Simulation summary

- CuP2O6 (space group No. 15): r2SCAN bulk elastic modulus 34 GPa